Crystal, Symmetry, System, Functional, Result
LaIrSnH2, P6_3/mmc, -, r²SCAN, total ms (with SOC) 0.20 μB per formula unit
antimony dioxide, Pnna, mobile electrons, HSE06 + spin-orbit coupling, thermoelectric power (TEP) at 600 K with doping of 1e+18 per cubic centimetre -605 uV/K; thermoelectric power (TEP) at 600 K with doping of 1e+19 per cubic centimetre -407 uV/K; thermoelectric power (TEP) at 600 K with doping of 1e+20 per cubic centimetre -214 uV/K; thermoelectric power (TEP) at 600 K with doping of 1e+21 per cubic centimetre -62 uV/K
YSc4In15, P4/mmm, -, r²SCAN, second-order elastic constant C11 101 GPa; second-order elastic constant C12 43.9 GPa; second-order elastic constant C13 44.8 GPa; second-order elastic constant C33 102 GPa; second-order elastic constant C44 23.5 GPa; second-order elastic constant C66 22.6 GPa
C15H16O4, P2_1, -, r2SCAN+rVV10, electron effective mass along a 3.8 m₀
GdNiBi2, P4/nmm, -, r²SCAN, average DOS within approximately ±0.2 eV of the Fermi level 0.600 states/eV per atom; spin polarization around the Fermi energy -9.72 %; maximum spin magnetic moment on a single atom 6.816 μ_B
Cr5P3, P6_3/mcm, -, r²SCAN, ρ_calc 6.15 g/cm3
SrCa5O6, C2/m, "lanthanum incorporated on the calcium sublattice (La_Ca), 4h position, fractional coordinates 0, 0.17, 0.5, optimal growth conditions for forming this defect", r2SCAN with HSE06 band edges, defect formation energy at mid-gap -1.19 eV
Be5Sb2Te4, Pnma, (110) surface plane, r2SCAN+rVV10, E_surf 0.62 J/m²